{"compound": "AgZnAsO4", "space_group": "I-4", "system": "V(O) center, in equilibrium with the phases into which the crystal would decompose", "method": "r2SCAN with HSE06 band edges", "remark": "further charges may be stable", "defect formation energy at the valence band maximum (q = 0) [eV]": 1.50}
{"compound": "CdSe", "space_group": "P63mc", "system": "Y(Cd) center, site 2a at 0 0 0, in the growth that favours it most", "method": "r2SCAN+rVV10 with HSE06 band edges", "defect formation energy at the valence band maximum (q = +1) [eV]": -0.50, "defect formation energy at the valence band maximum (q = 0) [eV]": 1.04}
{"compound": "GaVO4", "space_group": "Cmcm", "system": "interstitial H, in the growth that favours it most", "method": "r2SCAN with HSE06 band edges", "defect formation energy at the valence band maximum (q = +1) [eV]": -2.14, "defect formation energy at the valence band maximum (q = 0) [eV]": 1.16, "defect formation energy at the valence band maximum (q = -1) [eV]": 6.47}
{"compound": "AgBSe2", "space_group": "I-42d", "system": "As(Se) center, in the growth that favours it most", "method": "r2SCAN with HSE06 band edges", "defect formation energy at the valence band maximum (q = +1) [eV]": 1.47, "defect formation energy at the valence band maximum (q = 0) [eV]": 1.35, "defect formation energy at the valence band maximum (q = -1) [eV]": 2.30}
{"compound": "SrSnO3", "space_group": "Imma", "system": "O(i) center, in the growth that favours it most", "method": "r2SCAN with HSE06 band edges", "remark": "further charges may be stable; The perfect crystal gains by a distortion that a defect or a carrier set off in another calculation, so it is probably unstable at 0 K, and these numbers are for the undistorted form", "defect formation energy at the valence band maximum (q = +1) [eV]": 1.91, "defect formation energy at the valence band maximum (q = 0) [eV]": 2.96, "defect formation energy at the valence band maximum (q = -1) [eV]": 5.88, "defect formation energy at the valence band maximum (q = -2) [eV]": 8.50}
{"compound": "BaZnGaF7", "space_group": "P21/c", "system": "V(F) center, site 4e at 0.02 0.52 0.73, in the growth that favours it most", "method": "r2SCAN with HSE06 band edges", "remark": "further charges may be stable", "defect formation energy at the valence band maximum (q = +1) [eV]": -3.81, "defect formation energy at the valence band maximum (q = 0) [eV]": 1.93, "defect formation energy at the valence band maximum (q = -1) [eV]": 6.84}
{"compound": "BaAs2", "space_group": "Pc", "system": "P(As) center, site 2a at 0.11 0.49 0.24, in the growth that favours it most", "method": "r2SCAN+rVV10 with HSE06 band edges", "defect formation energy at the valence band maximum (q = 0) [eV]": 0.07}
{"compound": "Sr2MgTeO6", "space_group": "C2/m", "system": "H(i) center, in the growth that favours it most", "method": "r2SCAN with HSE06 band edges", "remark": "further charges may be stable", "defect formation energy at the valence band maximum (q = +1) [eV]": -1.31, "defect formation energy at the valence band maximum (q = -1) [eV]": 6.72}